First-principles data

PBEsol+DMFT run on B2 NiHf (Pm-3m) finished: maximum dynamically screened moment of a d shell in the paramagnetic state = 0.065 μB, maximum short-time (τ = 0) d-shell moment = 1.054 μB, quasiparticle mass renormalisation = 1.152
PBEsol+DMFT run on TiPt2S3Se3 (Cm, #8) finished: maximum dynamically screened moment of a d shell in the paramagnetic state = 0.000 μB, maximum short-time (τ = 0) d-shell moment = 1.424 μB, quasiparticle mass renormalisation = 1.003
PBEsol+DMFT run on ZrTaRu2 (P4/mmm, #123) finished: maximum dynamically screened moment of a d shell in the paramagnetic state = 0.118 μB, maximum short-time (τ = 0) d-shell moment = 1.490 μB, quasiparticle mass renormalisation = 1.113
PBEsol+DMFT run on VMo2S4 (P-1, #2), titanium-for-vanadium substitution, sublattice concentration 1/4 finished: maximum dynamically screened moment of a d shell in the paramagnetic state = 2.154 μB, maximum short-time (τ = 0) d-shell moment = 2.581 μB
PBEsol+DMFT run on Cr2NiSn3 (Cmmm, #65) finished: maximum dynamically screened moment of a d shell in the paramagnetic state = 3.160 μB, maximum short-time (τ = 0) d-shell moment = 3.491 μB
PBEsol+DMFT run on La2PdZnAs2O2 (P-4m2, #115) finished: maximum dynamically screened moment of a d shell in the paramagnetic state = 0.061 μB, maximum short-time (τ = 0) d-shell moment = 0.768 μB, quasiparticle mass renormalisation = 1.023
PBEsol+DMFT run on PtFe4Ni3 (C2, #5) finished: maximum dynamically screened moment of a d shell in the paramagnetic state = 2.212 μB, maximum short-time (τ = 0) d-shell moment = 2.582 μB
PBEsol+DMFT run on Fe3Ge (Fm-3m), +1.2% uniaxial strain along [111] finished: maximum dynamically screened moment of a d shell in the paramagnetic state = 2.412 μB, maximum short-time (τ = 0) d-shell moment = 2.652 μB
PBEsol+DMFT run on TiCo3Al2 (Cmmm, #65), (010) surface, 12.2 Å slab finished: maximum dynamically screened moment of a d shell in the paramagnetic state = 0.232 μB, maximum short-time (τ = 0) d-shell moment = 1.603 μB, quasiparticle mass renormalisation = 1.425
PBEsol+DMFT run on CaWMnP2 (I-4m2), +2% uniaxial strain along [100], other dimensions held finished: maximum dynamically screened moment of a d shell in the paramagnetic state = 2.248 μB, maximum short-time (τ = 0) d-shell moment = 2.726 μB
PBEsol+DMFT run on VBr2 (P-3m1), neutral Br interstitial, 27-atom cell (remark: not the ground state) finished: maximum dynamically screened moment of a d shell in the paramagnetic state = 2.991 μB, maximum short-time (τ = 0) d-shell moment = 3.087 μB
PBEsol+DMFT run on HfTi2NbN4 (P4mm), Sn substituting for Ti (site 1 of 2), 1 in 8 finished: maximum dynamically screened moment of a d shell in the paramagnetic state = 0.143 μB, maximum short-time (τ = 0) d-shell moment = 1.606 μB
PBEsol+DMFT run on B2 TiCo finished: maximum dynamically screened moment of a d shell in the paramagnetic state = 0.491 μB, maximum short-time (τ = 0) d-shell moment = 1.625 μB, quasiparticle mass renormalisation = 1.710
PBEsol+DMFT run on WMo2O6 (P4_2/mnm, #136), (100) surface, 7.4 Å slab finished: maximum dynamically screened moment of a d shell in the paramagnetic state = 0.835 μB, maximum short-time (τ = 0) d-shell moment = 1.797 μB, quasiparticle mass renormalisation = 1.734
PBEsol+DMFT run on Cu2CrSiSe4 (Pmn2_1, #31) finished: maximum dynamically screened moment of a d shell in the paramagnetic state = 4.443 μB, maximum short-time (τ = 0) d-shell moment = 4.511 μB
PBEsol+DMFT run on PrNi5 (P6/mmm, #191), biaxially strained by +1.6% in the (0001) plane finished: maximum dynamically screened moment of a d shell in the paramagnetic state = 0.180 μB, maximum short-time (τ = 0) d-shell moment = 1.030 μB, quasiparticle mass renormalisation = 1.780
PBEsol+DMFT run on VS2 (Fmm2) finished: maximum dynamically screened moment of a d shell in the paramagnetic state = 0.460 μB, maximum short-time (τ = 0) d-shell moment = 1.804 μB, quasiparticle mass renormalisation = 1.469
PBEsol+DMFT run on CaMn3SiGe3O12 (R-3, #148) (remark: not the ground state) finished: maximum dynamically screened moment of a d shell in the paramagnetic state = 4.861 μB, maximum short-time (τ = 0) d-shell moment = 4.875 μB
PBEsol+DMFT run on Mn3Cu5 (P2/m, #10) finished: maximum dynamically screened moment of a d shell in the paramagnetic state = 3.354 μB, maximum short-time (τ = 0) d-shell moment = 3.529 μB
PBEsol+DMFT run on Ca2Ni6SnC (R-3m, #166), biaxially strained by +1.2% in the (0001) plane finished: maximum dynamically screened moment of a d shell in the paramagnetic state = 0.069 μB, maximum short-time (τ = 0) d-shell moment = 0.982 μB, quasiparticle mass renormalisation = 1.356
PBEsol+DMFT run on MnIr (Cmmm) (remark: not the ground state) finished: maximum dynamically screened moment of a d shell in the paramagnetic state = 1.400 μB, maximum short-time (τ = 0) d-shell moment = 2.428 μB, quasiparticle mass renormalisation = 2.550
PBEsol+DMFT run on CaV2O6 (P-31m) finished: maximum dynamically screened moment of a d shell in the paramagnetic state = 0.027 μB, maximum short-time (τ = 0) d-shell moment = 1.435 μB
PBEsol+DMFT run on La6Ni4N6SbP3 (Amm2, #38) finished: maximum dynamically screened moment of a d shell in the paramagnetic state = 0.000 μB, maximum short-time (τ = 0) d-shell moment = 0.759 μB, quasiparticle mass renormalisation = 1.021
PBEsol+DMFT run on PdAgO2 (Pmmm, #47), biaxially strained by +2% in the (001) plane finished: maximum dynamically screened moment of a d shell in the paramagnetic state = 0.007 μB, maximum short-time (τ = 0) d-shell moment = 0.870 μB, quasiparticle mass renormalisation = 1.018